First-principles data

When ZrTaPd8 [Cmmm] is calculated with hybrid DFT (HSE06), the volume of the conventional unit cell is 316.7 Å³ and the number of atoms in the cell is 20.

We ran DFT (PBEsol) on AlN [R3m] and found that its cell volume V (hexagonal axes, 30 atoms) is 314.9 Å³.